Calculated properties

triclinic ScPSe₂S₂ (P-1) was studied in HSE06, where its computed band gap equals 2.2 eV.
tetragonal ordered Rb₁.₅K₀.₅O (P-4m2) was studied in PET-OMat-S (machine-learned potential), where its volume equals 26 Å³/atom.
tetragonal LaSn₂Sb (P4/mmm) was studied in r2SCAN+rVV10, where its field gradient Vzz (Sb) equals 30.5 ×10²¹ V/m², its field gradient's asymmetry (Sb) equals 0.00, its quadrupole coupling size (Sb) equals 400 MHz and its highest NQR line (Sb) equals 120 MHz.
Y4Ti3SnO14 (R-3m) was studied in r2SCAN, where its bulk modulus equals 198 GPa.
Within r2SCAN+rVV10, orthorhombic Na₄Au₂BiSb (Amm2) is found to have a computed least direct gap with spin-orbit coupling of 0.35 eV.
PtF4 (P212121) was studied in r2SCAN + spin-orbit coupling, where its valence spin splitting equals 57 meV, its valence spin splitting coefficient α equals 0.20 eV Å, its conduction spin splitting equals 9 meV and its conduction spin splitting coefficient α equals 0.09 eV Å.
Al vacancy in In7AlAs8 (F-43m) (in the growth that favours it most) was studied in r2SCAN+rVV10 with HSE06 band edges (remark: further charges may be stable), where its formation energy with Fermi level at valence band top (charge +1) equals 2.16 eV, its formation energy with Fermi level at valence band top (charge 0) equals 2.78 eV, its formation energy with Fermi level at valence band top (charge -1) equals 3.51 eV and its formation energy with Fermi level at valence band top (charge -3) equals 4.23 eV.
In experiments on unstrained BeO (P63mc), the static permittivity is 6.6 (microwave). alpha-BeO (+1% biaxial strain in the (10-10) plane) was studied in r2SCAN, where its static permittivity equals 7.
trigonal Bi₂S₃ (P-3c1) was studied in rev-vdW-DF2, where its barrier to sliding equals 0.59 meV/Å² and its barrier to sliding, at the harder gap if there are two equals 0.59 meV/Å².
Within r2SCAN, cubic Mo₂Mn₂₁C₆ (Fm-3m) is found to have a nearest neighbours (Mn–C) of 2.07 Å, a nearest neighbours (Mn–Mn) of 2.41 Å and a nearest neighbours (Mo–Mn) of 2.48 Å.
Within r2SCAN, the (110) surface of GeMoO4 (P-1) is found to have a surface energy of 1.0 J/m2.
orthorhombic SrCa₂S₃ (Immm) (at 300 K) was studied in r2SCAN, where its lattice thermal conductivity equals 9.4 W/(m K), its isotopically pure lattice thermal conductivity equals 9.6 W/(m K), its lattice thermal conductivity in 100 nm grains equals 5.7 W/(m K), its lattice thermal diffusivity equals 6.0 mm²/s, its isochoric heat capacity equals 1.57 MJ/(m³ K) and its heat capacity weighted anharmonic linewidth percent of frequency equals 0.93.
Within PBEsol, Rb2SiH6 (Fm-3m) (on the lattice of Cs2SiH6) is found to have a lowest optical phonon at the zone centre (negative if imaginary) of 67.06 cm⁻¹.
tetragonal W₈Al₃B (P422) was studied in PBEsol, where its energy of formation equals 0.1 eV/atom.
Within r2SCAN+rVV10, monoclinic AgAlTeSe (Cc) is found to have a rms displacement at 298 K (Te, a) of 0.124 Å, a rms displacement at 298 K (Te, b) of 0.121 Å, a rms displacement at 298 K (Te, c) of 0.141 Å, a rms displacement at 298 K (Se, a) of 0.126 Å, a rms displacement at 298 K (Se, b) of 0.122 Å and a rms displacement at 298 K (Se, c) of 0.115 Å.
Within r2SCAN, tetragonal VAgAl₂ (P4/mmm) is found to have a shear modulus of 64.3 GPa, a Young's modulus of 164 GPa, a Poisson ratio of 0.27, a density of 5.81 g/cm³, a hydrostatic bulk modulus of 119 GPa and a universal anisotropy index of 0.92.
Within r2SCAN with HSE06 band edges, a hafnium substitutional on lanthanum in orthorhombic La₂(SeO₃)₃ (Pnma) is found to have a zero phonon line (hole capture at charge -1) of 2.62 eV, a relaxation energy (hole capture at charge -1) of 0.99 eV, a mean phonon energy (hole capture at charge -1) of 54 meV, a classical barrier to nonradiative capture (hole capture at charge -1) of 0.67 eV, an emission peak if radiative (hole capture at charge -1) of 1.63 eV and an emission width at 300 K (hole capture at charge -1) of 0.62 eV.
tetragonal Rb₄ScSbCl₁₂ (P4/mmm) was studied in r2SCAN+rVV10, where its mean Bader charge (Rb) equals 0.88 e, its mean Bader charge (Sc) equals 2.01 e, its mean Bader charge (Sb) equals 2.33 e and its mean Bader charge (Cl) equals -0.65 e.
Within r2SCAN, tetragonal ScHf₂Pd₃ (P4/mmm) is found to have a shear modulus of 31.9 GPa, a Young's modulus of 88.0 GPa, a Poisson ratio of 0.38, a density of 11 g/cm³, a hydrostatic bulk modulus of 123 GPa and a universal anisotropy index of 0.70.
Within PBEsol, CoTiNi2N (P4/mmm) (remark: doubtful) is found to have a bulk modulus of 232 GPa.
rhombohedral ordered Hf₀.₅Zr₀.₅Ge (R-3m) was studied in PBEsol, where its volume equals 20 Å³/atom.
Within HSE06+D3(BJ), a 2D slab of NiTe (two layers, turned 180°, Te over Ni) is found to have a density of states within about 0.2 eV of the Fermi level of 0.570 states/eV per atom.
Te vacancy in LaCuTeS (P21/c) was studied in HSE06 (remark: further charges may be stable), where its transition level above valence band (+2/0) equals 0.84 eV and its transition level below conduction band (+2/0) equals 0.22 eV.
Within r2SCAN, orthorhombic CsZnAlF₆ (Imma) is found to have an energy of formation of -3.3 eV/atom.